Computed values

Formula, Space group, Method, Result
CsScNb2O7, #123, GGA-PBEsol, unit cell volume (11 atoms) 162.8 Å³
Nb2MoSi2, #127, GGA-PBEsol, unit cell volume 150.9 Å³; number of formula units Z 2
InGa5As6, P-4m2, r²SCAN, unit cell volume 283.8 Å³; number of formula units Z 1
ZrTi3Si4, #25, GGA-PBE, unit cell volume 126.3 Å³; number of formula units Z 1